First-principles data

- CaCO3 (space group P-1), (001) surface, 18.7 Å film: r²SCAN+rVV10 surface ionization energy 6.31 eV
- ordered SrSe$_{0.25}$S$_{0.75}$ (space group C2/m, no. 12), (101)-oriented surface, Sr$_{4}$SeS$_{3}$ termination above Sr$_{4}$SeS$_{3}$, from the bulk band edges: DFT-HSE06 surface ionization energy 5.09 eV
- lithium hexafluoroplatinate(IV) (space group P4$_{2}$/mnm, no. 136), (100)-oriented surface, film thickness 9.3 Å: DFT-PBEsol surface ionization energy 7.95 eV
- Ag$_{2}$HgSiS$_{4}$ (space group Pmn2$_{1}$, no. 31), (120)-oriented surface, Ag termination above S, Hg (out of HgS), S (out of HgS) and S, from the bulk band edges: DFT-HSE06 surface ionization energy 5.95 eV
- strontium zinc oxide (space group Pna2$_{1}$, no. 33), (100)-oriented surface, film thickness 9.4 Å: DFT-HSE06 surface ionization energy 4.45 eV
- SrBiSe$_{2}$F (space group P4/nmm, no. 129), (112)-oriented surface, Se (out of SrSe) termination above Bi, half a layer of F, Se, Sr (out of SrSe) and SrSe, from the bulk band edges: DFT-HSE06 surface ionization energy 5.34 eV
- LiReO4 (space group P-1), (010) surface, ending in half a plane of O over LiO (out of Li2ReO2), Re, O and O, from the bulk band edges: DFT-r2SCAN surface ionization energy 8.48 eV
- CsTaB2O6 (space group Pmn21), (100) surface, ending in O over O and B, from the bulk band edges: DFT-r2SCAN surface ionization energy 8.01 eV
- CaMgBi (space group I4/mmm, no. 139), (100)-oriented surface, film thickness 4.5 Å: v2-sregTM surface ionization energy 3.62 eV
- hexagonal perovskite Ba$_{3}$Cr$_{2}$WO$_{9}$, (10-12)-oriented surface, Ba (out of BaO$_{2}$) termination above half a layer of Ba, 2 O (out of BaO$_{2}$), Cr, 2 O, O, Ba, Cr$_{2}$W$_{2}$O$_{8}$, Ba, O, 2 O, Cr and BaO$_{2}$, from the bulk band edges: r²SCAN+U surface ionization energy 3.51 eV
- Sc2Te3 (space group Immm), (011) surface, ending in Te over Sc, Te and Sc, from the bulk band edges: r²SCAN+rVV10 surface ionization energy 5.04 eV
- ZnAlAsS (space group Pca2$_{1}$, no. 29), (010)-oriented surface: DFT-r2SCAN surface ionization energy 5.57 eV
- ordered NaIn$_{0.5}$Al$_{0.5}$Sn$_{2}$ (space group P2$_{1}$, no. 4), (10-1)-oriented surface: r²SCAN+rVV10 surface ionization energy 4.02 eV
- Rb$_{2}$PdCl$_{3}$I (space group Amm2, no. 38), (110)-oriented surface, film thickness 6.2 Å: DFT-HSE06 surface ionization energy 6.21 eV
- BaWO4 (space group P21/c), (100) surface, ending in O over 2 O, from the bulk band edges: DFT-r2SCAN surface ionization energy 6.61 eV
- LuO$_{2}$ (space group C2/m, no. 12), (010)-oriented surface, film thickness 3.6 Å: DFT-r2SCAN surface ionization energy 5.12 eV
- ordered MoSSe$_{0.5}$Te$_{0.5}$ (space group Pm, no. 6), nanosheet, 3L: rVV10 (remark: doubtful) surface ionization energy 4.10 eV
- Zn$_{2}$InSbO$_{6}$ (space group R3, no. 146), (11-20)-oriented surface, O termination above 2 O, from the bulk band edges: DFT-HSE06 surface ionization energy 8.42 eV
- Cu2O3 (space group Fdd2), (010) surface, 11.9 Å film: HISS surface ionization energy 8.53 eV
- strontium metatantalate (space group C2/m, no. 12), (010)-oriented surface, SrTa$_{2}$O$_{6}$ termination above SrTa$_{2}$O$_{6}$, from the bulk band edges: DFT-HSE06 surface ionization energy 7.72 eV
- Ba$_{3}$Mn$_{2}$IrO$_{9}$ (space group R-3m, no. 166), (10-11)-oriented surface, half a layer of BaO termination above Ba, from the bulk band edges: DFT-r2SCAN surface ionization energy 3.15 eV
- Sr6YRh(BO3)6 (space group R-3), (31-42) surface, ending in Sr (out of Sr2BO) over O, half a plane of O, half a plane of O, SrBO (out of Sr2BO) and SrB2O3, from the bulk band edges: DFT-r2SCAN surface ionization energy 4.84 eV
- palladium dioxide (space group Pnnm, no. 58), (100)-oriented surface, O termination above Pd, from the bulk band edges: DFT-r2SCAN surface ionization energy 7.38 eV
- silver zinc phosphate (space group I-4, no. 82), (100)-oriented surface, film thickness 5.1 Å: DFT-PBEsol surface ionization energy 6.80 eV